RuSiTi2 (No. 157); r2SCAN meta-GGA; highest magnetic moment on any atom 0.29 μ_B; magnetization 0.00 T; spin polarization ratio at the Fermi energy (absolute value) 2 %
InMoO4 (No. 14); r²SCAN+U; volume dependence of the magnetic moment, ∂ln m/∂ln V 0.27; K 171 GPa
Fe5Pd7 (P4/mmm); GGA-PBEsol; shear modulus G 85 GPa; Young's modulus 224 GPa
amorphous 65.5In2O3·16.4Ga2O3·18.2ZnO; r²SCAN+rVV10 (remark: a learned potential made the glass); harmonic lattice specific heat C_V at 500 K 0.444 J/(g K); harmonic lattice specific heat C_V at 600 K 0.457 J/(g K)
Co7V (No. 187); SevenNet-l3i5 (machine-learned potential); Hill shear modulus 70.02 GPa; E_VRH 183.5 GPa; elastic stiffness coefficient c11 256.5 GPa; elastic stiffness coefficient c12 133.5 GPa; elastic stiffness coefficient c13 86.69 GPa; elastic stiffness coefficient c33 327.1 GPa
CaY2Zn (No. 123); r2SCAN meta-GGA; largest sphere-integrated spin magnetic moment 0.15 μ_B
Cl3CuRb (No. 15), at 300 K; r²SCAN+rVV10; 3rd-order/2nd-order force ratio in percent for thermal displacements with classical statistics 25; percent of heat-carrying phonon scattering due to four-phonon processes 19; percent of lattice heat conduction due to interband phonon tunneling 33
CsRb3Cd2Pb2 (Pm); r²SCAN+SOC; valence-band spin splitting Δ_v 21 meV; spin splitting of the conduction band 63 meV; conduction band spin splitting parameter α_c 0.95 eV Å
CuGeNTh(001) slab (No. 129); r2SCAN meta-GGA (remark: on the Th side of (001), nearest to Th); E_a(NH3(g) dissociative adsorption, r2SCAN) 0.36 eV; dissociation barrier of adsorbed NH3 (r2SCAN) 1.16 eV; transition-state (TS) energy for NH3 splitting at the r2SCAN level 0.36 eV; E_ads(dissociated NH3, adjacent fragments, r2SCAN) -1.72 eV
AlAsV6 (No. 210); r2SCAN meta-GGA; E_form -0.35 eV per atom
Magnéli phase O7V4; r²SCAN+U; C11 341 GPa; C12 149 GPa; C13 168 GPa; C22 349 GPa; C23 145 GPa; C33 343 GPa
tetragonal Si2W (No. 139), at 600 K; r2SCAN meta-GGA (remark: metallic, and in good metals electrons carry most of the heat; by r2SCAN, their part is 71 W/(m K) at 300 K; the lattice part leaves out scattering by electrons, so may be too high); κ_ph 14 W/m·K; isotopically pure κ_ph 14 W/m·K; κ_ph with boundary scattering for 100 nm grains 10 W/m·K; phononic thermal diffusivity 4.8 mm²/s; volumetric specific heat at constant volume 2.96 MJ/(m³ K); heat-capacity-weighted anharmonic phonon linewidth as a percentage of frequency 1.0
LaCrO4F (C2/m); r²SCAN+SOC; valence-band spin splitting Δ_v 0.00 meV; valence-band linear Rashba/Dresselhaus spin-splitting coefficient 0.00 eV Å; spin splitting of the conduction band 0.00 meV; conduction band spin splitting parameter α_c 0.00 eV Å
HHgS (No. 14); r²SCAN+rVV10; convex hull distance ΔE_hull 40 meV per atom; cohesive energy 2.18 eV per atom; crystallographic density D_x 6.57 g/cm^3; SOC-corrected formation energy -0.132 eV per atom
Cl3CsIn (No. 87); B3LYP; E_form -1.64 eV per atom
BiGa (No. 129); r²SCAN+rVV10; E_exf per unit area 26.4 meV Å⁻²; exfoliation energy without dispersion correction 10.35 meV Å⁻²
Al4CoNi2W (No. 123); PET-OMat-S (machine-learned potential) (remark: doubtful: it relaxed to a cell whose proportions differ from the given one's by over 8%); B_0 163 GPa
Ga4Sc3Zn2 (No. 12); r2SCAN meta-GGA; 3d orbital population per Sc atom (occupied states) 2.0; E_F-referenced center of mass of the occupied Sc 3d partial DOS -1.78 eV; 3d orbital population per Zn atom (occupied states) 9.9; E_F-referenced center of mass of the occupied Zn 3d partial DOS -7.68 eV; 4s orbital population per Ga atom (occupied states) 1.2; E_F-referenced center of mass of the occupied Ga 4s partial DOS -7.08 eV
Cu2Sn2Sr (No. 139); r2SCAN meta-GGA; interband ε_2 at 0.5 eV 26; interband ε_2 at 0.75 eV 13; interband ε_2 at 1 eV 11; interband ε_2 at 1.25 eV 8.4; interband ε_2 at 1.5 eV 7.2; interband ε_2 at 2 eV 12
ordered Hg0.5Zn0.5Se0.5Te0.5 (No. 5), P1 order with 67% unlike pairs; MACE-MPA-0+D3(BJ) (machine-learned potential); energy relative to the ordered Cc structure 9.181 meV per atom
S2SiZn2 (No. 44), temperature: 300; Boltzmann equation in r²SCAN; mean phonon thermal conductivity at 300 K calculated with the r2SCAN functional 12.7 W/m·K; minimum principal component of κ_ph(300 K) from the BTE at the r²SCAN level 11.01 W/m·K; κ_L anisotropy (max/min) at 300 K from the r²SCAN phonon BTE 1.25; mean ratio of phonon line width to phonon frequency at 300 K (DFT-BTE, r2SCAN) 1.58 %; Wigner coherence term as a fraction of the total lattice thermal conductivity at 300 K (r2SCAN, Boltzmann transport) 1.25 %
As2PSY4 (No. 10); r2SCAN meta-GGA; absorption cross section per unit volume of a small sphere in water from 400 to 700 nm 10 μm²/μm³; absorption cross section per unit volume of a small sphere in water from 700 to 1350 nm 14 μm²/μm³
FeTi3S6 (P-31c); r2SCAN meta-GGA; average volume per atom 18.0 Å^3/atom
Ba2InMnTe5 (No. 36); r²SCAN+rVV10; absolute value of the nuclear quadrupole coupling constant of indium 163 MHz; highest pure quadrupole resonance frequency of indium 26.8 MHz